r2SCAN gives Ti8Ir (I4/mmm) a conventional cell volume of 297.1 Å³ and a number of formula units Z of 2.
SevenNet-l3i5 (machine-learned potential) predicts that perovskite MgGeO3 (Pnma) has a conventional cell volume of 191.0 Å³, a number of formula units Z of 4 and a volume per atom of 9.550 Å³.
r2SCAN gives TiMnIrRu (P-43m) a conventional cell volume of 228.4 Å³ and a number of atoms in the cell of 16.
vdW-DF-C09 gives Ti2WCu (P4/mmm) a conventional cell volume (4 atoms) of 59.63 Å³.
r2SCAN predicts that Sc6VO12 (R-3) has a conventional cell volume (hexagonal axes) of 628.7 Å³ and a number of formula units Z of 3.
PBEsol predicts that MnCo2Al4 (P4/mmm) (remark: not the ground state) has a conventional cell volume of 90.54 Å³, a number of formula units Z of 1 and a volume per atom of 12.93 Å³.
PBEsol predicts that Sn2CoNi9 (P4/mmm) has a conventional cell volume (Z = 1) of 141.4 Å³.
r2SCAN gives LiCeGe (P-62m) a conventional cell volume (Z = 3) of 206.9 Å³ and a volume per atom of 22.99 Å³.